DFT results

Calculations on Li2Cu(AsO4)(CO3) (P21/m, no. 11) with r2SCAN yield a cell volume V of 271.7 Å³ and a number of formula units Z of 2.